Simulation summary

the Ta-Mn-Fe compound Ta₄Mn₃Fe (Pmmm, no. 47) was studied in GGA-PBEsol, where its net magnetic moment μ equals 0.07 μ_B/atom.
Be₂Ge₃O₈ (P2/m, no. 10) was studied in r²SCAN, where its net magnetic moment μ equals 0.00 μ_B/atom.
Cr2FeGeN (Pmm2) was studied in r²SCAN, where its net magnetic moment μ equals 0.00 μ_B/atom.
Within r2SCAN+rVV10, K2SnI6 (I4/m) is found to have a net magnetic moment μ of 0.00 μ_B/atom.
the V-Pd compound V₅Pd (Cmmm, no. 65) was studied in r²SCAN, where its net magnetic moment μ equals 0.00 μ_B/atom.
Within r²SCAN, Rb2ReO2F4 (C2/m) is found to have a net magnetic moment μ of 0.00 μ_B/atom.
Ca₄FeAl₅Si₆O₂₄(OH)₂ (Pm, no. 6) was studied in r2SCAN+U, where its net magnetic moment μ equals 0.00 μ_B/atom.
Within r²SCAN, calcium rhenium nitride (Ca₄ReN₄) (P-1, no. 2) is found to have a net magnetic moment μ of 0.00 μ_B/atom.